First-principles data

Task: estimate the r2SCAN result for monoclinic Fe5Co2Al7 (space group C2/m).
Answer: conventional cell volume (Z = 2) 345.0 Å³

Q: What does r2SCAN give for RbSrRhF6 (space group Imma)?
A: The conventional cell volume (Z = 4) is 608.0 Å³ and the volume per atom is 16.89 Å³.

Q: What does PBEsol give for Pu4SO3F4 (space group I-42m)?
A: The conventional cell volume is 376.7 Å³, the number of formula units Z is 2 and the volume per atom is 15.70 Å³.

Task: estimate the HSE06 result for TiW2C2 (space group Immm).
Answer: conventional cell volume (Z = 2) 115.9 Å³ and volume per atom 11.59 Å³

Task: estimate the LDA result for tetragonal BiRuO3 (space group P4mm).
Answer: conventional cell volume 61.48 Å³ and number of atoms in the cell 5

Task: estimate the r2SCAN+U result for triclinic Ca8La8Fe8Sn7SiO48 (space group P1).
Answer: conventional cell volume 979.2 Å³ and number of atoms in the cell 80

Q: What does SevenNet-l3i5+D3(BJ) (machine-learned potential) give for CdLaScO4 (space group I4mm)?
A: The conventional cell volume (14 atoms) is 205.6 Å³.

Task: estimate the rigid-ion Morse (force field) result for trigonal SnSi3O8 (space group P3m1).
Answer: conventional cell volume 235.6 Å³, number of atoms in the cell 12 and volume per atom 19.63 Å³

Task: estimate the PBE result for beta-Sn3N4 (space group P63/m).
Answer: conventional cell volume (Z = 2) 240.2 Å³

Q: What does PBEsol give for tetragonal In2SbBi (space group I-42d)?
A: The conventional cell volume (Z = 4) is 580.1 Å³.

Q: What does r2SCAN+rVV10 give for Na3Si5B36O12(BO3) (space group Cm)?
A: The conventional cell volume is 1092 Å³ and the number of formula units Z is 2.

Task: estimate the r2SCAN result for orthorhombic CaAg2GeS4 (space group Pmn21).
Answer: conventional cell volume 384.6 Å³, number of atoms in the cell 16 and volume per atom 24.04 Å³

Task: estimate the MS-PBEl result for tetragonal Rh5Pt (space group P4/mmm).
Answer: conventional cell volume 83.14 Å³ and number of formula units Z 1

Q: What does PBEsol give for tetragonal In2Ga3P5 (space group I-4m2)?
A: The conventional cell volume is 442.6 Å³ and the number of atoms in the cell is 20.

Task: estimate the PW91 result for rhombohedral LiSr3SbO6 (space group R-3c).
Answer: conventional cell volume (hexagonal axes, Z = 6) 961.3 Å³

Task: estimate the r2SCAN result for orthorhombic Mg5AgGa2 (space group Pbam).
Answer: conventional cell volume 309.0 Å³ and number of formula units Z 2